Task: estimate the r2SCAN+U result for Mn₂GeO₄ in Pnma, no. 62.
Answer: formation energy -2.0 eV/atom